Calculated properties

Within HSE06, monoclinic Gd2Cu(SeO3)4 in P2_1/c is found to have a theoretical direct gap Eg^dir of 3.92 eV. Rb2NpSnSe4 in P2/m was studied in r²SCAN+rVV10 shifted to the HSE06 gap, where its theoretical absorption onset energy minus bandgap equals 0.02 eV, its direct absorption onset at α = 10 μm⁻¹ equals 2.88 eV, its linear absorption coefficient (direct transitions, 589 nm) equals 6.5 per μm and its maximum theoretical PV efficiency for a 0.5-micrometer-thick absorber (direct absorption only) equals 30.7 %. a film of W(110) [Im-3m] on MgO(100) [Fm-3m], coincidence cell 2 was studied in r²SCAN+rVV10 (remark: this method failed a lab check: work of separation), where its work of separation per unit area equals 0.868 J/m^2. Within r²SCAN+rVV10, orthorhombic calcium lead oxide (Ca2PbO4) in Pbam is found to have a total magnetic moment per atom of 0.0 Bohr magnetons per atom. Within r2SCAN, tetragonal Ni-Rh-Cu compound Ni4RhCu4 in I4/mmm is found to have a ΔEf of 0.1 eV atom⁻¹. Experiment gives Cu2MgSnSe4 (I-42m) a density of 5.188 g/cm³ (tetragonal, directly measured density). stannite-type Cu2MgSnSe4 was studied in r2SCAN, where its rigidity modulus equals 22.2 GPa, its Young's modulus E equals 59.2 GPa, its Poisson's ratio equals 0.33, its mass density equals 5.06 g/cc, its bulk modulus equals 59.4 GPa and its universal anisotropy index A^U equals 0.99. Within SevenNet-l3i5 (machine-learned potential), Cd2Si2Bi3Sb in C2 is found to have a lowest zone-center optical phonon frequency (negative if imaginary) of 16.15 cm⁻¹. tetragonal CuHg2BSe4 in I-4 was studied in r2SCAN, where its mean atomic volume equals 22 Å³ per atom. ThWO4(TeO3) in P21/c was studied in r2SCAN, where its ∂Eg/∂p equals -54.6 meV/GPa, its theoretical volume deformation potential of the band gap aV equals 5.44 eV, its theoretical dE_g^dir/d ln V equals 5.44 eV and its bulk modulus equals 99.7 GPa. Ga2CrVO6 in R3 (at 300 K) was studied in r²SCAN+U, where its frequency at which the normalised accumulated lattice thermal conductivity for 100 nm crystallites reaches 50% equals 110 cm⁻¹ and its frequency at which the normalised accumulated lattice thermal conductivity for 100 nm crystallites reaches 90% equals 288 cm⁻¹. Within r2SCAN, Pd5Zn6 in Immm is found to have a R at λ = 450 nm of 52 %, a R at λ = 550 nm of 60 %, a R at λ = 633 nm of 68 % and a R at λ = 650 nm of 69 %. Within r²SCAN+rVV10, C32H32N2O3 in C2 is found to have a N 2p PDOS per atom integrated over occupied states of 3.6 and a band center ε_2p − E_VBM of occupied N states of -6.25 eV. Within r2SCAN, triclinic lithium tungsten oxide (Li2W2O7) in P-1 (temperature: 600 K) is found to have a frequency at which the normalised accumulated lattice thermal conductivity for 100 nm crystallites reaches 50% of 45 cm⁻¹ and a frequency at which the normalised accumulated lattice thermal conductivity for 100 nm crystallites reaches 90% of 229 cm⁻¹. Zr migration by the interstitial mechanism in HfSiO4 in I41/amd (zircon-type, charge +2) was studied in HSE06, where its migration energy barrier along the [0 0 1] direction equals 0.27 eV. Mg2CrRh9 in P4/mmm was studied in r2SCAN, where its rigidity modulus equals 94.9 GPa, its Young's modulus E equals 247 GPa, its Poisson's ratio equals 0.30, its mass density equals 10.2 g/cc, its bulk modulus equals 208 GPa and its universal anisotropy index A^U equals 0.93. A Ca-on-Mg substitution (next to 2 Au, 4 Mg and 6 Pt) in monoclinic Mg-Pt-Au compound Mg6Pt5Au in P2/m (sublattice concentration 1/12) was studied in PBEsol, where its ΔE_sub equals 0.6 eV. Within HSE06, an O-on-N substitution complexed with a B-on-Al substitution in aluminum nitride (AlN) is found to have an association energy for (B_Al-O_N)• from B_Al× + O_N• (energy cost of separating the pair) of 0.85 eV, an association energy for (B_Al-O_N)× from B_Al× + O_N× (energy cost of separating the pair) of 1.41 eV and an association energy for (B_Al-O_N)′ from B_Al× + O_N′ (energy cost of separating the pair) of 1.32 eV. rhombohedral palladium germanide (Pd3Ge4) in R-3m was studied in PBEsol, where its ΔEf equals -0.3 eV atom⁻¹. monoclinic sodium strontium niobium selenide (Na3Sr2NbSe6) in C2/m was studied in r²SCAN+rVV10, where its energy separation between the two highest valence bands equals 0.00 eV. rhombohedral Ga4TeSe3 in R3m was studied in LDA (remark: doubtful: it includes the strain energy of another functional's geometry), where its ΔEf equals -0.5 eV atom⁻¹. Within r²SCAN+rVV10, a film of MgSe2(110) [Pa-3] on Si3Ge(112) [P-4m2] [diamond structure (110)] is found to have a work of separation per unit area of 1.36 J/m^2, a shortest interatomic distance across the interface of 2.31 angstrom and an interface dipole of -0.149 eV. Within HSE06, the (100) surface of Cs2MgBr4 in I4/mmm (5.4 Å film) is found to have a valence band maximum below the vacuum level of 6.3 eV. monoclinic sodium nickel cobalt oxide (NaNi2CoO6) in C2/m was studied in r²SCAN+U+rVV10, where its rigidity modulus equals 51 GPa and its Young's modulus E equals 126 GPa. Within r2SCAN, monoclinic hafnium molybdenum arsenide (HfMoAs4) in Cm is found to have an ε″ (interband, 0.5 eV) of 24, an ε″ (interband, 0.75 eV) of 19, an ε″ (interband, 1 eV) of 16, an ε″ (interband, 1.25 eV) of 15, an ε″ (interband, 1.5 eV) of 17 and an ε″ (interband, 2 eV) of 22.